Calculated properties

With HSE06, corrected for spin-orbit coupling, we obtain for BiTaO4 (Pnna) an E_f of -2.18 eV atom⁻¹.